DFT results

Task: estimate the r2SCAN meta-GGA result for ScMnCo4 in F-43m.
Answer: V_zz(Sc) 0.00 ×10²¹ V/m², V_zz(Mn) 0.00 ×10²¹ V/m², V_zz(Co) -3.18 ×10²¹ V/m², Co quadrupolar asymmetry parameter η_Q 0.00, absolute value of eQV_zz/h at the cobalt nucleus 32.3 MHz and highest pure quadrupole resonance frequency of cobalt 6.91 MHz

Task: estimate the r²SCAN+rVV10 result for NbVS5 in P21/m.
Answer: V_zz(Nb) -2.66 ×10²¹ V/m², Nb quadrupolar asymmetry parameter η_Q 0.51, absolute value of eQV_zz/h at the niobium nucleus 20.5 MHz, highest pure quadrupole resonance frequency of niobium 3.35 MHz, V_zz(V) 1.50 ×10²¹ V/m² and V quadrupolar asymmetry parameter η_Q 0.48

Task: estimate the r²SCAN+rVV10 result for Cs3AuIBr in P21/m.
Answer: V_zz(I) 3.40 ×10²¹ V/m², I quadrupolar asymmetry parameter η_Q 0.69, absolute value of eQV_zz/h at the iodine nucleus 56.6 MHz, highest pure quadrupole resonance frequency of iodine 15.8 MHz, V_zz(Br) -1.51 ×10²¹ V/m² and Br quadrupolar asymmetry parameter η_Q 0.72

Q: What does r2SCAN meta-GGA give for MnTl₂Te₃O₁₂ in R3̄m, #166?
A: The V_zz(Tl) is 0.60 ×10²¹ V/m², the Tl quadrupolar asymmetry parameter η_Q is 0.00, the V_zz(Mn) is 1.48 ×10²¹ V/m², the Mn quadrupolar asymmetry parameter η_Q is 0.00, the absolute value of eQV_zz/h at the manganese nucleus is 11.8 MHz and the highest pure quadrupole resonance frequency of manganese is 3.55 MHz.

Q: What does r2SCAN meta-GGA give for NiFe₃Nb₂ in P6₃/mmc, #194?
A: The V_zz(Nb) is 1.62 ×10²¹ V/m², the Nb quadrupolar asymmetry parameter η_Q is 0.00, the absolute value of eQV_zz/h at the niobium nucleus is 12.6 MHz, the highest pure quadrupole resonance frequency of niobium is 2.09 MHz, the V_zz(Fe) is -4.02 ×10²¹ V/m² and the Fe quadrupolar asymmetry parameter η_Q is 0.46.

Q: What does r2SCAN meta-GGA give for GaInAu₂ in C2/m, #12?
A: The V_zz(In) is -3.53 ×10²¹ V/m², the In quadrupolar asymmetry parameter η_Q is 0.18, the absolute value of eQV_zz/h at the indium nucleus is 65.9 MHz, the highest pure quadrupole resonance frequency of indium is 11.0 MHz, the V_zz(Ga) is 2.33 ×10²¹ V/m² and the Ga quadrupolar asymmetry parameter η_Q is 0.25.

Q: What does r2SCAN meta-GGA give for Ga₂PtCa₅ in I4/mcm, #140?
A: The V_zz(Ga) is 6.03 ×10²¹ V/m², the Ga quadrupolar asymmetry parameter η_Q is 0.27, the absolute value of eQV_zz/h at the gallium nucleus is 24.9 MHz and the highest pure quadrupole resonance frequency of gallium is 12.6 MHz.

Q: What does r2SCAN meta-GGA give for IrNb₆Sb in Pm3̄, #200?
A: The V_zz(Nb) is -8.07 ×10²¹ V/m², the Nb quadrupolar asymmetry parameter η_Q is 0.07, the absolute value of eQV_zz/h at the niobium nucleus is 62.4 MHz, the highest pure quadrupole resonance frequency of niobium is 10.4 MHz, the V_zz(Ir) is 0.00 ×10²¹ V/m² and the V_zz(Sb) is 0.00 ×10²¹ V/m².

Task: estimate the r²SCAN+rVV10 result for PaLa₂Cs₂Se₆ in C2/m, #12.
Answer: V_zz(Cs) -9.42 ×10²¹ V/m², Cs quadrupolar asymmetry parameter η_Q 0.14, absolute value of eQV_zz/h at the cesium nucleus 0.781 MHz, highest pure quadrupole resonance frequency of cesium 0.167 MHz, V_zz(La) 5.65 ×10²¹ V/m² and La quadrupolar asymmetry parameter η_Q 0.05

Q: What does r2SCAN meta-GGA give for Pd₂FeTi in P4/mmm, #123?
A: The V_zz(Ti) is 0.87 ×10²¹ V/m², the Ti quadrupolar asymmetry parameter η_Q is 0.00, the absolute value of eQV_zz/h at the titanium nucleus is 5.22 MHz, the highest pure quadrupole resonance frequency of titanium is 1.12 MHz, the V_zz(Fe) is 3.92 ×10²¹ V/m² and the Fe quadrupolar asymmetry parameter η_Q is 0.00.

Q: What does r2SCAN meta-GGA give for RbSb(AsO4)2 in P-3?
A: The V_zz(Rb) is 5.74 ×10²¹ V/m², the Rb quadrupolar asymmetry parameter η_Q is 0.00, the absolute value of eQV_zz/h at the rubidium nucleus is 18.5 MHz, the highest pure quadrupole resonance frequency of rubidium is 9.27 MHz, the V_zz(Sb) is -1.40 ×10²¹ V/m² and the Sb quadrupolar asymmetry parameter η_Q is 0.00.

Q: What does r²SCAN+U give for CaFeSnP₃O₁₂ in R3c, #161?
A: The V_zz(Ca) is -5.00 ×10²¹ V/m², the Ca quadrupolar asymmetry parameter η_Q is 0.00, the absolute value of eQV_zz/h at the calcium nucleus is 4.93 MHz, the highest pure quadrupole resonance frequency of calcium is 1.06 MHz, the V_zz(Fe) is 0.58 ×10²¹ V/m² and the Fe quadrupolar asymmetry parameter η_Q is 0.00.

Task: estimate the r2SCAN meta-GGA result for Zn₁₅Ni₂Sr₂ in R3̄m, #166.
Answer: V_zz(Sr) -0.19 ×10²¹ V/m², Sr quadrupolar asymmetry parameter η_Q 0.00, absolute value of eQV_zz/h at the strontium nucleus 1.40 MHz, highest pure quadrupole resonance frequency of strontium 0.233 MHz, V_zz(Ni) -1.61 ×10²¹ V/m² and Ni quadrupolar asymmetry parameter η_Q 0.00

Task: estimate the r2SCAN meta-GGA result for In₄IrRuLa₂ in Amm2, #38.
Answer: V_zz(Ru) 17.0 ×10²¹ V/m², Ru quadrupolar asymmetry parameter η_Q 0.23, absolute value of eQV_zz/h at the ruthenium nucleus 189 MHz and highest pure quadrupole resonance frequency of ruthenium 56.1 MHz

Task: estimate the r2SCAN meta-GGA result for In₃PdSr in I4mm, #107.
Answer: V_zz(Sr) 3.58 ×10²¹ V/m², Sr quadrupolar asymmetry parameter η_Q 0.00, absolute value of eQV_zz/h at the strontium nucleus 26.4 MHz, highest pure quadrupole resonance frequency of strontium 4.40 MHz, V_zz(Pd) -1.72 ×10²¹ V/m² and Pd quadrupolar asymmetry parameter η_Q 0.00

Task: estimate the r2SCAN meta-GGA result for TaNbVMo in Imm2.
Answer: V_zz(Mo) 2.54 ×10²¹ V/m², Mo quadrupolar asymmetry parameter η_Q 0.99, absolute value of eQV_zz/h at the molybdenum nucleus 1.35 MHz and highest pure quadrupole resonance frequency of molybdenum 0.358 MHz

Task: estimate the r2SCAN meta-GGA result for Zn₃Rh₂Sr in P6/mmm, #191.
Answer: V_zz(Sr) 15.3 ×10²¹ V/m², Sr quadrupolar asymmetry parameter η_Q 0.00, absolute value of eQV_zz/h at the strontium nucleus 113 MHz, highest pure quadrupole resonance frequency of strontium 18.8 MHz, V_zz(Rh) 2.35 ×10²¹ V/m² and Rh quadrupolar asymmetry parameter η_Q 0.00

Q: What does r²SCAN+rVV10 give for ZnLa₃N in P4/mbm, #127?
A: The V_zz(Zn) is -0.76 ×10²¹ V/m², the Zn quadrupolar asymmetry parameter η_Q is 0.64, the absolute value of eQV_zz/h at the zinc nucleus is 2.24 MHz, the highest pure quadrupole resonance frequency of zinc is 0.628 MHz, the V_zz(N) is 0.33 ×10²¹ V/m² and the N quadrupolar asymmetry parameter η_Q is 0.00.

Task: estimate the r2SCAN meta-GGA result for Zr₃HfN₄ in R3̄m, #166.
Answer: V_zz(Hf) 1.96 ×10²¹ V/m², Hf quadrupolar asymmetry parameter η_Q 0.00, absolute value of eQV_zz/h at the hafnium nucleus 160 MHz and highest pure quadrupole resonance frequency of hafnium 34.3 MHz

Q: What does r2SCAN meta-GGA give for ScGeTaO₆ in P4₂nm, #102?
A: The V_zz(Sc) is 2.86 ×10²¹ V/m², the Sc quadrupolar asymmetry parameter η_Q is 0.22, the absolute value of eQV_zz/h at the scandium nucleus is 15.2 MHz, the highest pure quadrupole resonance frequency of scandium is 3.24 MHz, the V_zz(Ge) is 3.27 ×10²¹ V/m² and the Ge quadrupolar asymmetry parameter η_Q is 0.50.

Q: What does r2SCAN meta-GGA give for La3Ir7Ge2 in R-3m?
A: The V_zz(Ge) is -7.80 ×10²¹ V/m², the Ge quadrupolar asymmetry parameter η_Q is 0.00, the absolute value of eQV_zz/h at the germanium nucleus is 36.9 MHz and the highest pure quadrupole resonance frequency of germanium is 6.16 MHz.

Q: What does r2SCAN meta-GGA give for HfNi2Al5 in I4/mmm?
A: The V_zz(Hf) is -4.59 ×10²¹ V/m², the Hf quadrupolar asymmetry parameter η_Q is 0.00, the absolute value of eQV_zz/h at the hafnium nucleus is 374 MHz, the highest pure quadrupole resonance frequency of hafnium is 80.2 MHz, the V_zz(Ni) is -0.89 ×10²¹ V/m² and the Ni quadrupolar asymmetry parameter η_Q is 0.00.

Task: estimate the r²SCAN+rVV10 result for Bi₆Au₂PtRh in P2₁/c, #14.
Answer: V_zz(Rh) -1.86 ×10²¹ V/m² and Rh quadrupolar asymmetry parameter η_Q 0.61

Task: estimate the r2SCAN meta-GGA result for Ag₂Pd₆BAs in R3̄, #148.
Answer: V_zz(As) 8.18 ×10²¹ V/m², As quadrupolar asymmetry parameter η_Q 0.01, absolute value of eQV_zz/h at the arsenic nucleus 61.5 MHz and highest pure quadrupole resonance frequency of arsenic 30.7 MHz